Computed values

When a film of amorphous Al0.6Sc0.4O1.29N0.14 on GaN is calculated with r²SCAN with hybrid band edges (remark: a learned potential made the glass; this method failed a lab check: barrier for electrons), the conduction-edge offset (Al0.6Sc0.4O1.29N0.14 minus GaN) is 2.126 eV.

We ran r²SCAN with HSE06 band edges on a LaSi/Si (001) stack, with interfacial Al (remark: this method failed its lab check) and found that its electron injection barrier is 0.20 eV and its hole injection barrier is 0.92 eV.

We ran r²SCAN+rVV10 with HSE06 band edges on a Pd (110) contact to 1L-PtS2 (remark: this method failed a lab check: a barrier's change between two contacts, against spectra) and found that its electron injection barrier is 1.208 eV and its hole injection barrier is 1.442 eV.

We ran HSE06 on Pt substituting for Ti at the interface between Ti3SiC2(0001) and 4H-SiC(0001) (3.05×10¹⁴ per cm²) (remark: the cell has a built-in field; an idealized interface; the same calculation in r2SCAN failed its lab check on Si and Ge) and found that its electron barrier height is 0.68 eV and its hole Schottky barrier height is 2.45 eV.

We ran r²SCAN with HSE06 band edges on NbSn2 on Ge(001) (remark: this method failed its lab check) and found that its electron injection barrier is 0.71 eV and its hole injection barrier is -0.06 eV.

We ran r²SCAN with hybrid band edges on a film of amorphous SixZr1−xO2 (x = 0.7) on Si (remark: a learned potential made the glass; this method failed its lab check) and found that its conduction-edge offset (Si0.7Zr0.3O2 minus Si) is 2.273 eV and its valence-edge offset (barrier for holes from Si into Si0.7Zr0.3O2) is 4.801 eV.

We ran r²SCAN+rVV10 with HSE06 band edges on Pm-3m NiAl(110) on Fm-3m MnO(100) (remark: this method failed a lab check: a barrier's change between two metals on one substrate) and found that its electron injection barrier is 1.37 eV and its hole injection barrier is 1.64 eV.

We ran r²SCAN with hybrid band edges on a film of amorphous Sr0.7Hf0.3O1.3 on InGaSb2 (remark: a learned potential made the glass; this method failed its lab check) and found that its conduction-edge offset (Sr0.7Hf0.3O1.3 minus InGaSb2) is 2.58 eV and its valence-edge offset (barrier for holes from InGaSb2 into Sr0.7Hf0.3O1.3) is 2.623 eV.

When a Ta2C/c-BN (001) stack is calculated with r²SCAN with HSE06 band edges (remark: this method failed its lab check), the electron injection barrier is 2.82 eV and the hole injection barrier is 2.96 eV.

When orthorhombic perovskite-structured LaScO3 (001) covered by Cu (111) is calculated with r²SCAN+rVV10 with HSE06 band edges, the electron injection barrier is 2.35 eV.

We ran r²SCAN+rVV10 with HSE06 band edges on C2/c Cu6Sn5(001) on Fm-3m SrO(100) (remark: this method failed a lab check: a barrier's change between two metals on one substrate) and found that its electron injection barrier is 1.89 eV and its hole injection barrier is 2.89 eV.

We ran r²SCAN with HSE06 band edges on an YNi/AlN (000-1) stack (remark: this method failed its lab check) and found that its electron injection barrier is 2.27 eV and its hole injection barrier is 3.33 eV.

When hexagonal MoP (10-11)/monoclinic As2Se3 (010) is calculated with r²SCAN+rVV10 with HSE06 band edges (remark: this method failed a lab check: a barrier's change between two metals on one substrate), the electron injection barrier is 1.26 eV and the hole injection barrier is 0.702 eV.

We ran r²SCAN+rVV10 with HSE06 band edges on cubic Au (111)/rhombohedral RbNdS2 (10-14) (remark: this method failed a lab check: a barrier's change between two metals on one substrate; 4f levels left out) and found that its electron injection barrier is 1.44 eV and its hole injection barrier is 1.64 eV.

We ran r²SCAN with HSE06 band edges on a Nb6C5/Si (110) stack (remark: this method failed its lab check) and found that its electron injection barrier is 0.29 eV and its hole injection barrier is 0.83 eV.

When Re(0001) on SiO2(110) (rutile structure) is calculated with r²SCAN+rVV10 with HSE06 band edges, the electron injection barrier is 3.50 eV.

We ran r²SCAN+rVV10 with HSE06 band edges on tetragonal Sn (110)/rhombohedral Sr3P2O8 (01-15) (remark: this method failed a lab check: a barrier's change between two metals on one substrate) and found that its electron injection barrier is 3.17 eV and its hole injection barrier is 4.36 eV.

Experiment gives Tm on GaAs a Schottky barrier for electrons of 0.72 eV (film, 1e+16 carriers per cm³, MOCVD-grown GaAs, metal deposited in UHV, I-V). When Tm on GaAs(110) is calculated with r²SCAN with HSE06 band edges (remark: this method failed a lab check: a barrier's change between two contacts on one III–V crystal; this method failed a lab check: a barrier's change between two nitrides or other such compounds on Si or Ge; 4f levels left out), the electron injection barrier is 0.38 eV and the hole injection barrier is 0.84 eV.

When fluorite-structured SrF2 (110) covered by Ir (111) is calculated with r²SCAN+rVV10 with HSE06 band edges, the electron injection barrier is 4.84 eV.

We ran r²SCAN+rVV10 with HSE06 band edges on an Au (100) contact to 1L-MoS2 (remark: this method failed a lab check: a barrier's change between two contacts, against spectra) and found that its electron injection barrier is 0.650 eV and its hole injection barrier is 1.43 eV.

We ran r²SCAN+rVV10 with HSE06 band edges on cubic TiC (100)/tetragonal Nd2O2Te (103) (remark: this method failed a lab check: a barrier's change between two metals on one substrate; 4f levels left out) and found that its electron injection barrier is 1.70 eV and its hole injection barrier is 0.47 eV.

When P6/mmm TaB2(0001) on P63/m Ca5P3O12F(0001) is calculated with r²SCAN+rVV10 with HSE06 band edges (remark: this method failed a lab check: a barrier's change between two metals on one substrate), the electron injection barrier is 3.27 eV and the hole injection barrier is 4.27 eV.

When monolayer PtS2 on MoSi2(110) is calculated with r²SCAN+rVV10 with HSE06 band edges (remark: this method failed a lab check: a barrier's change between two contacts, against spectra), the electron injection barrier is 1.029 eV and the hole injection barrier is 1.621 eV.

We ran r²SCAN on (110)-oriented MoSi2 contact on (111)-oriented silicon, with tellurium substituted for silicon at the interface (1.95×10¹⁴ per cm²) (remark: a lone dopant may differ; an idealized interface; this method failed its lab check) and found that its electron barrier height is 0.20 eV and its hole Schottky barrier height is 0.58 eV.

When monoclinic MoO2 (010)/orthorhombic BaSiO3 (001) is calculated with r²SCAN+rVV10 with HSE06 band edges (remark: this method failed a lab check: a barrier's change between two metals on one substrate), the electron injection barrier is 3.39 eV and the hole injection barrier is 3.07 eV.

We ran r²SCAN with HSE06 band edges on NiSi on GaSb(001) (remark: this method failed a lab check: a barrier's change between two contacts on one III–V crystal; this method failed a lab check: a barrier's change between two nitrides or other such compounds on Si or Ge) and found that its electron injection barrier is 0.46 eV and its hole injection barrier is 0.08 eV.

When Rh3Se8 on Ge(001) is calculated with r²SCAN with HSE06 band edges (remark: this method failed its lab check), the electron injection barrier is 0.53 eV and the hole injection barrier is 0.13 eV.

We ran r²SCAN with hybrid band edges on a film of amorphous TiO2 on Ge (remark: a learned potential made the glass; this method failed its lab check) and found that its conduction-edge offset (TiO2 minus Ge) is 0.962 eV and its valence-edge offset (barrier for holes from Ge into TiO2) is 3.081 eV.

We ran r²SCAN with HSE06 band edges on NbSn2 on InAlAs2(001) (remark: this method failed its lab check) and found that its electron injection barrier is 0.63 eV and its hole injection barrier is 0.73 eV.

When TaPd3 on β-Ga2O3(010) is calculated with r²SCAN with HSE06 band edges (remark: this method failed its lab check), the electron injection barrier is 0.40 eV and the hole injection barrier is 3.78 eV.

When a film of amorphous Ga0.6Zr0.4O1.7 on Si3Ge is calculated with r²SCAN with hybrid band edges (remark: a learned potential made the glass; this method failed its lab check), the conduction-edge offset (Ga0.6Zr0.4O1.7 minus Si3Ge) is 0.639 eV and the valence-edge offset (barrier for holes from Si3Ge into Ga0.6Zr0.4O1.7) is 3.735 eV.

We ran r²SCAN+rVV10 with HSE06 band edges on β-NaFeO2-structured MgSiN2 (100) covered by Sn (100) and found that its electron injection barrier is 3.05 eV.